{"formula": "monolayer MoTe2 on Ag(110)", "xc": "r2SCAN+rVV10", "unrelaxed work of separation W_sep [J/m2]": 0.788, "interlayer spacing at the contact [angstrom]": 2.654, "contact work function [eV]": 4.127}
{"formula": "monolayer WSe2 on Zn(0001)", "xc": "r2SCAN+rVV10", "unrelaxed work of separation W_sep [J/m2]": 0.417, "interlayer spacing at the contact [angstrom]": 3.302, "contact work function [eV]": 4.293, "shift of the vacuum level caused by the 2D overlayer [eV]": -0.030}
{"formula": "ZrS₃ monolayer/Td-MoTe₂ interface", "xc": "r2SCAN+rVV10", "unrelaxed work of separation W_sep [J/m2]": 0.275, "interlayer spacing at the contact [angstrom]": 3.369, "contact work function [eV]": 4.704, "shift of the vacuum level caused by the 2D overlayer [eV]": 0.162}
{"formula": "InSe monolayer/Os(10-10) interface", "xc": "r2SCAN+rVV10", "remark": "the sheet didn't stay whole", "unrelaxed work of separation W_sep [J/m2]": 3.499, "interlayer spacing at the contact [angstrom]": 1.929, "contact work function [eV]": 5.124, "shift of the vacuum level caused by the 2D overlayer [eV]": -0.066}
{"formula": "GeS monolayer/W(111) interface", "xc": "r2SCAN+rVV10", "remark": "the sheet didn't stay whole", "unrelaxed work of separation W_sep [J/m2]": 4.560, "interlayer spacing at the contact [angstrom]": 1.388, "contact work function [eV]": 4.239, "shift of the vacuum level caused by the 2D overlayer [eV]": 0.248}